Computed values

DFT-r2SCAN run on LiCa2Si2 (No. 127) finished: ρ_calc = 2.01 g/cc, energy relative to the most stable decomposition products = 88 meV atom⁻¹, E_coh per atom = 3.45 eV per atom, electronic DOS g(E_F) = 0.29 per eV per atom
r2SCAN+rVV10 run on a-Ti16Nb12.2Si3.1O68.7 (remark: a learned potential made the glass; this method failed its lab check; its conductivities tend to be low) finished: κ_AF(100 K) = 0.457 W/(m·K), κ_AF(150 K) = 0.640 W/(m·K), κ_AF(200 K) = 0.772 W/(m·K), κ_AF(250 K) = 0.869 W/(m·K), κ_AF(400 K) = 1.03 W/(m·K), κ_AF(500 K) = 1.09 W/(m·K)
DFT-r2SCAN run on Mg8Rh2Ir (No. 12) finished: CIE L* = 77, CIELAB a* = 2, CIELAB b* (+ yellow, − blue) = 3, colour coordinate C* (CIELAB) = 4
r2SCAN+rVV10 run on BaYCuSe3 (No. 63) (remark: without LO-TO splitting) finished: ω_max(Γ) = 210 1/cm
r2SCAN+rVV10 run on tetragonal Zr3GeO8 (001)/pyrochlore Ca2Ta2O7 (100) finished: minimum atom–atom distance between film and substrate = 2.00 Å, interface dipole = -0.959 eV
DFT-r2SCAN run on CaY2Zr3N6 (No. 12) finished: rigidity modulus = 151 GPa, Young's modulus = 363 GPa, Poisson ratio = 0.20, ρ_calc = 6.06 g/cc, bulk modulus of elasticity = 204 GPa, universal anisotropy index A^U = 0.02
DFT-r2SCAN run on Ti2VFe3 (No. 123) finished: free-carrier plasma frequency = 5.09 eV, RMS Fermi velocity = 4.75 ×10⁵ m/s, resistivity–mean free path product (ρλ) = 9.59 ×10⁻¹⁶ Ω m², minimum plasma energy ħω_p = 5.05 eV, maximum plasma frequency = 5.11 eV, best-axis ρλ = 9.46 ×10⁻¹⁶ Ω m²
DFT-r2SCAN run on ZrPd4In3 (No. 123) finished: bulk modulus K = 137 GPa
DFT-r2SCAN run on PbSbO(PO4) (No. 2) finished: V_zz at the P nucleus = -0.59 ×10²¹ V/m², phosphorus electric field gradient (EFG) asymmetry parameter = 0.87
DFT-r2SCAN run on Ba2Mg3In (R-3m) finished: bare Drude plasma energy = 3.42 eV, smallest eigenvalue of the unscreened plasma frequency tensor = 3.25 eV, lowest-energy plasmon = 9.23 eV, plasmonic quality factor −ε_1/ε_2 at 633 nm = 0.49, solar absorptivity of the opaque material = 36 %, visible light transmittance of a 10 nm film = 37 %
r2SCAN+U run on spinel nickel germanate finished: elastic stiffness constant C11 = 317 GPa, elastic stiffness constant C12 = 153 GPa, elastic stiffness constant C44 = 98.1 GPa
PET-MAD-S 1.6 (machine-learned potential) run on In2BSbAs2 (No. 44), -0.5% uniaxial strain along [100] finished: atomic volume = 24.6 Å^3/atom
HSE06 + SOC run on Al0.25Ga0.75As/In0.4375Al0.5625P on GaAs(110) finished: conduction-band edge of the second layer above that of the first layer = -0.085 eV, valence-band edge of the first layer above that of the second layer = 0.658 eV, calculated band gap E_g of the first layer = 1.624 eV, calculated band gap E_g of the second layer = 2.196 eV
DFT-r2SCAN run on Rh4Zn3Sb (No. 139), Cd_{Sb} center, 1 in 4 finished: ΔE_sub = 0.88 eV
DFT-r2SCAN run on Na2Cu2CrS4 (No. 8) finished: site-resolved magnetic moment (Cr) = 2.62 μ_B
DFT-HSE06 run on Ba3CoTa2O9 (P-3m1) finished: calculated bandgap energy = 3.53 eV
r2SCAN+U shifted to the HSE06 gap run on Na2SrUF8 (No. 119) finished: n_∞ = 1.48, electronic contribution to the dielectric constant = 2.20, real refractive index (589 nm) = 1.49, birefringence Δn at long wavelengths = 0.013, birefringence at 589 nm = 0.015, Abbe value = 76
r2SCAN + SOC run on Mg7SiN6 (No. 72), holes finished: Seebeck coefficient at 900 K and a carrier concentration of 1e+18 cm⁻³ = 756 μV K⁻¹, Seebeck coefficient at 900 K and a carrier concentration of 1e+19 cm⁻³ = 558 μV K⁻¹, Seebeck coefficient at 900 K and a carrier concentration of 1e+20 cm⁻³ = 363 μV K⁻¹, Seebeck coefficient at 900 K and a carrier concentration of 1e+21 cm⁻³ = 189 μV K⁻¹
DFT-r2SCAN run on Sc4CBiSb (No. 63) finished: mean Bader charge on scandium atoms = 1.51 e, mean Bader charge on carbon atoms = -2.32 e, mean Bader charge on bismuth atoms = -1.80 e, mean Bader charge on antimony atoms = -1.92 e
DFT-HSE06 run on diamond (carbon), Au_{C} center finished: emission bandwidth at room temperature for hole capture by a center of charge -1 = 0.29 eV
DFT-r2SCAN run on Sr5CaAl2O8F2 (Fmm2) finished: energy above the convex hull = 9 meV atom⁻¹, E_coh per atom = 5.74 eV per atom, ρ_calc = 4.68 g/cc
r2SCAN+rVV10 run on Hg2ReO5(OH) (No. 8) finished: energy above the convex hull = 49 meV atom⁻¹, E_coh per atom = 3.99 eV per atom, ρ_calc = 7.39 g/cc, ΔH_f (incl. SOC) = -1.088 eV per atom
DFT-r2SCAN run on Ta2ZrMoP4 (P3m1) finished: ΔE_f = -1.00 eV per atom
r2SCAN+rVV10 run on a-SiCN:H (64 at.% Si, 10 at.% C, 18 at.% N and 8 at.% H, ρ = 2.535 g/cm³) (remark: a learned potential made the glass) finished: minimum thermal conductivity κ_min at room temperature from the Cahill model = 1.3 W/(m·K), κ_min (Cahill-Pohl, high-T limit) = 1.7 W/(m·K), longitudinal acoustic velocity = 8.50 km s⁻¹, transverse sound velocity v_t = 5.00 km s⁻¹
r2SCAN+rVV10 run on AuBi2 (No. 139) finished: ρ_calc = 13.14 g/cc, energy relative to the most stable decomposition products = 169 meV atom⁻¹, E_coh per atom = 2.80 eV per atom, electronic DOS g(E_F) = 0.55 per eV per atom
DFT-r2SCAN run on LaYV2O8 (No. 119) finished: lowest zone-center optical phonon frequency (negative if imaginary) = 80.63 1/cm, average ε_∞ = 3.953, directionally averaged long-wavelength refractive index = 1.988, n_e − n_o = 0.196
r2SCAN+rVV10 run on MgHfSe3 (No. 148) finished: magnetic moment = 0.00 μ_B/atom
rVV10 run on ordered Al0.5Ga0.5OCl (No. 25) finished: ΔE_f = -2.08 eV per atom
a fit to the RPA's screening (on r2SCAN's bands) run on strontium lanthanum gallate (No. 19) finished: inverse screening length μ = 1.40 Å⁻¹
DFT-r2SCAN run on Y3AlN (Pm-3m) finished: bulk resistivity at room temperature = 25.0 μΩ cm
DFT-r2SCAN run on MgIr4Ga3 (No. 166) finished: real dielectric function ε_1(633 nm) = 2.6, absorptive part ε_2 of the complex permittivity for 633 nm light = 16
DFT-r2SCAN run on ScMnCo4 (F-43m) finished: average Bader volume of Sc = 10.1 Å3, average Bader volume of Mn = 13.2 Å3, average Bader volume of Co = 13.7 Å3